r²SCAN predicts that Mg1 N4 Sr1 Ti2 (space group P4mm) has a conventional cell volume of 108.2 Å³ and a number of atoms in the cell of 8.

SevenNet-0+D3(BJ) (machine-learned potential) predicts that O9 Pb3 Ti1 Zr2 (space group P3m1) has a conventional cell volume (Z = 1) of 211.4 Å³.

PBE gives L12 Pt3In (space group Pm-3m) a conventional cell volume of 66.28 Å³ and a number of formula units Z of 1.

PBE+U predicts that B3 Mg1 Mn1 O7 (space group Cmme) has a conventional cell volume (48 atoms) of 423.8 Å³ and a volume per atom of 8.830 Å³.

PBEsol gives TiWCo5IrAl4 (space group Pmmm) a conventional cell volume of 149.5 Å³ and a number of formula units Z of 1.

PET-MAD-S 1.6 (machine-learned potential) gives ordered Mg0.5Cd0.5B2 (space group Pmma) a conventional cell volume (12 atoms) of 122.9 Å³.

PBEsol gives AuTlPb (space group F-43m) a conventional cell volume of 321.4 Å³ and a number of formula units Z of 4.

r²SCAN gives B3 Ba4 Ir4 (space group Cm) a conventional cell volume of 476.7 Å³, a number of formula units Z of 2 and a volume per atom of 21.67 Å³.

GFN1-xTB (tight binding) gives B1 Ga5 N6 (space group R3) a conventional cell volume (hexagonal axes) of 411.2 Å³ and a number of formula units Z of 3.

r2SCAN+D3(BJ) gives I3 Ni1 (space group R-3) a conventional cell volume (hexagonal axes) of 765.5 Å³ and a number of atoms in the cell of 24.

r²SCAN gives HfAuZn (space group P63/mmc) a conventional cell volume (Z = 2) of 103.5 Å³ and a volume per atom of 17.25 Å³.

HSE06 predicts that Zr4Fe2Pd2Bi3Sb (space group C2) has a conventional cell volume of 493.3 Å³ and a number of atoms in the cell of 24.

LDA predicts that Mo1 Na1 S3 (space group Pm-3m) has a conventional cell volume (Z = 1) of 101.1 Å³.

r²SCAN predicts that I6 Sr2 Zn1 (space group P21/c) has a conventional cell volume (72 atoms) of 3437 Å³.

HSE06 predicts that O3-LiMoO2 has a conventional cell volume (hexagonal axes, Z = 3) of 105.2 Å³.

HSE06 gives Ni1 Y1 (space group P63/mmc) a conventional cell volume (Z = 2) of 83.10 Å³ and a volume per atom of 20.78 Å³.